With DFT-r2SCAN, we obtain for hcp K a unit cell volume (2 atoms) of 152.5 Å³.